Simulation summary

Calculations on chalcopyrite LiInSe2 [I-42d] with PBE yield a unit cell volume of 432.7 Å³ and a number of formula units Z of 4. With TM, we obtain for monoclinic HgMg3Te3Se [#6] a unit-cell volume of 253.4 Å³ and a number of atoms in the cell of 8. With r2SCAN, we obtain for tetragonal Ti5Se4 [#87] a cell volume V of 328.1 Å³ and a number of formula units Z of 2. Calculations on WMoIrCu [Pmm2] with SevenNet-0 (machine-learned potential) yield a unit-cell volume (Z = 1) of 57.90 Å³.